When the NbAu2(11-20) (P6/mmm)/BeTe(110) (F-43m) interface is calculated with r2SCAN+rVV10, the shortest interatomic distance across the interface is 2.33 angstrom and the interface dipole Δ is 0.725 eV. We ran r²SCAN on TiNiPt2 (space group I4/mmm, tetragonal) and found that its Vzz at the Ti nucleus is -2.24 ×10²¹ V/m², its electric field gradient asymmetry η at the titanium nucleus is 0.00, its size of the Ti NMR quadrupolar coupling CQ is 13.4 MHz, its highest NQR transition frequency for Ti is 2.87 MHz, its Vzz at the Ni nucleus is -4.77 ×10²¹ V/m² and its electric field gradient asymmetry η at the nickel nucleus is 0.00. We ran r²SCAN on HgZn2O3 (space group Fdd2, orthorhombic) (evaluated at temperature T = 300 K) and found that its frequency below which phonons contribute 50% of κL in 100 nm grains is 107 cm⁻¹ and its frequency below which phonons contribute 90% of κL in 100 nm grains is 181 cm⁻¹. We ran r2SCAN+rVV10 on the LaFeO3(100) (Pnma)/LaAlO3(10-14) (R-3c) interface and found that its work of interfacial separation is 3.33 J m-2, its shortest interatomic distance across the interface is 1.87 angstrom and its interface dipole Δ is 0.0503 eV. We ran r²SCAN on PdTi6S12 (space group C2/m, monoclinic) and found that its palladium 4d density of states at the Fermi energy per eV per palladium atom is 0.50, its titanium 3d density of states at the Fermi energy per eV per titanium atom is 0.42 and its sulfur 3p density of states at the Fermi energy per eV per sulfur atom is 0.086. When TiTa2Mo (space group F-43m, cubic) is calculated with r2SCAN+rVV10, the magnetic moment is 0.00 μB per atom. When BaFe2OS2 (space group Pmmn, orthorhombic) (evaluated at temperature T = 300 K) is calculated with r²SCAN, the cubic anharmonic force as a percentage of the harmonic force at classical thermal displacements is 24, the percentage share of four-phonon interactions in the scattering of heat-conducting phonons is 7 and the percentage contribution of tunneling to thermal conductivity is 3. We ran r²SCAN on Cs2NaNbOF5 (space group I4mm, tetragonal) and found that its E above hull is 10 meV atom⁻¹, its E_coh is 4.70 eV per atom and its D_calc is 4.67 g/cm^3. When the (110) facet of Mn3AuN (space group Pm-3m, cubic) (outermost layer MnAuN, subsurface 2 Mn) is calculated with r²SCAN, the workfunction is 4.02 eV. We ran r²SCAN on YSc2Mg (space group P4mm, tetragonal) and found that its imaginary dielectric function ε2 (interband only) at 0.5 eV is 57, its imaginary dielectric function ε2 (interband only) at 0.75 eV is 43, its imaginary dielectric function ε2 (interband only) at 1 eV is 33, its imaginary dielectric function ε2 (interband only) at 1.25 eV is 28, its imaginary dielectric function ε2 (interband only) at 1.5 eV is 20 and its imaginary dielectric function ε2 (interband only) at 2 eV is 17. We ran r2SCAN+rVV10 shifted to the HSE06 gap on KLiPuBr6 (space group P-31c, trigonal) and found that its calculated absorption threshold measured from the band-gap energy is 0.09 eV, its direct absorption onset at α = 10 μm⁻¹ is 3.03 eV, its direct contribution to the absorption coefficient at 589 nm is 0.00 per μm and its ideal solar cell efficiency for a 0.5 μm thick absorber with direct absorption only is 13.9 %. We ran r2SCAN+rVV10 on CaMg2Cl6·12H2O (space group R-3, rhombohedral) and found that its average QTAIM atomic volume of Ca is 13.2 Å^3, its average QTAIM atomic volume of Mg is 4.5 Å^3, its average QTAIM atomic volume of O is 18.0 Å^3, its average QTAIM atomic volume of H is 2.2 Å^3 and its average QTAIM atomic volume of Cl is 33.1 Å^3. We ran r2SCAN+U on FeScF5 (space group P2_1/c, monoclinic) and found that its shear modulus is 25.6 GPa, its Young's modulus is 62.3 GPa, its Poisson's ratio (μ) is 0.22, its D_calc is 3.23 g/cm^3, its bulk modulus of elasticity is 35.6 GPa and its universal anisotropy is 2.5. We ran r²SCAN on YNiCuSn2 (space group I-4m2, tetragonal) and found that its distance between the nearest copper and tin atoms is 2.51 angstrom, its distance between the nearest nickel and tin atoms is 2.51 angstrom and its distance between the nearest yttrium and tin atoms is 3.35 angstrom. We ran r²SCAN on Ca2AlNbO6 (space group C2/m) and found that its CBM effective mass is 1.40 m_0. When the (001) facet of ScPdGa (space group Pnma, orthorhombic) (t_film = 15.0 Å) is calculated with HSE06, the calculated band gap is 0.00 eV. We ran HSE06 on BaSrCo4O8 (space group P-31m) (remark: not the ground state; doubtful: the run may have ended in a false, metastable or unconverged electronic or spin state) and found that its calculated band gap is 0.00 eV. When Li3YI6 (space group C2) is calculated with r2SCAN+U ΔSCF, scaled to measurement, the estimated energy of the first Ce³⁺ 4f–5d absorption band is 3.15 eV. We ran r2SCAN+rVV10 on the Er2O2Se(0001) (P-3m1)/MoSe2(0001) (P6_3/mmc) interface and found that its work of interfacial separation is 0.381 J m-2, its shortest interatomic distance across the interface is 3.09 angstrom and its interface dipole Δ is 0.0495 eV. We ran r2SCAN+rVV10 on amorphous Al52La48 oxynitride with 41% N (remark: a learned potential made the glass) and found that its material density is 5.047 g/cm^3, its Young's modulus is 111.439 GPa, its average cation CN is 5.204, its average bond length is 2.253 angstrom and its energy of formation from the elements is -2.602 eV per atom. We ran PET-OMat-S (machine-learned potential) on CsNa2LaBr6 (space group R3, rhombohedral) and found that its bulk modulus K is 11 GPa. We ran r²SCAN on La3SbO7 (space group Cmcm) and found that its electron Fröhlich coupling constant is 2.76, its e⁻ polaron binding energy is 149 meV, its electron polaron mass is 1.1 m_0, its hole Fröhlich coupling constant is 5.09, its hole polaron binding energy is 293 meV and its effective LO phonon energy ħω_LO is 52 meV. When SO3 (space group P21/c) (at 300 K) is calculated with r2SCAN+rVV10, the cubic anharmonic force as a percentage of the harmonic force at classical thermal displacements is 13. When holes in Ba5SrO6 (space group C2/m, monoclinic) is calculated with r2SCAN + spin-orbit coupling, the Seebeck coefficient α for a doping density of 1e+18/cm³ at 600 K is 777 μV K⁻¹, the Seebeck coefficient α for a doping density of 1e+19/cm³ at 600 K is 579 μV K⁻¹, the Seebeck coefficient α for a doping density of 1e+20/cm³ at 600 K is 382 μV K⁻¹ and the Seebeck coefficient α for a doping density of 1e+21/cm³ at 600 K is 194 μV K⁻¹. When electrons in NaNb3O8 (space group Ibam) is calculated with r2SCAN + spin-orbit coupling, the maximum PF/τ at room temperature is 8.3 ×10¹⁰ W/(m K² s), the maximum PF/τ at 600 K is 18 ×10¹⁰ W/(m K² s) and the maximum PF/τ at 900 K is 26 ×10¹⁰ W/(m K² s). When C8H26O4Pt2 (space group P-1, triclinic) is calculated with r2SCAN+rVV10, the effective mass of holes at 17° to the b-axis is 24 m_0 and the hole effective mass at 16° from the normal to the bc plane is 47 m_0. When BaCr5Fe3 (space group P-3m1) is calculated with r²SCAN, the D_calc is 5.98 g/cm^3, the E_coh is 3.54 eV per atom and the electronic density of states at the Fermi level N(EF) is 0.278 per eV per atom. We ran PBEsol + spin-orbit coupling on Sc2Ir5P2 (space group P4/mmm) and found that its a-axis plasma energy is 3.3 eV and its ħω_p,c is 2.8 eV. When Fr2RbTaTe4 (space group I-42m, tetragonal) is calculated with r2SCAN+rVV10 shifted to the HSE06 gap, the refractive index perpendicular to the c axis at 589 nm is 2.71 and the refractive index n in the crystallographic c direction at λ = 589 nm is 2.59. When Ca3Al2As4 (space group C2/c, monoclinic) is calculated with HSE06 + spin-orbit coupling, the intrinsic S(900 K) along the σ_max axis is 519 μV K⁻¹, the Seebeck coefficient α without doping (second most conductive axis, T = 900 K) is 239 μV K⁻¹ and the intrinsic S at T = 900 K along the principal axis with the smallest σ is 54 μV K⁻¹. When SrAg3Ge (space group I4mm, tetragonal) is calculated with r²SCAN, the absorption cross section per unit volume of a small sphere in water from 400 to 700 nm is 19 μm²/μm³ and the absorption cross section per unit volume of a small sphere in water from 700 to 1350 nm is 6.4 μm²/μm³. When PdRuO4 (space group P2_1/c, monoclinic) is calculated with r²SCAN, the distance between the nearest ruthenium and oxygen atoms is 1.95 angstrom and the distance between the nearest palladium and oxygen atoms is 1.99 angstrom.